First-principles data

r2SCAN+rVV10 predicts that Mn₁₀FeOs (P1) (remark: doubtful: it includes the strain energy of another functional's geometry) has an E_mix (ref. Mn₅Fe and Mn₅Os, both Cm) of -5.338 meV per atom.